DFT results

TiMoSi2 (P21/m) by r2SCAN => density 5.78 g/cm³, energy above competing phases 128 meV/atom, cohesive energy 5.43 eV/atom, states at Fermi level 0.49 per eV per atom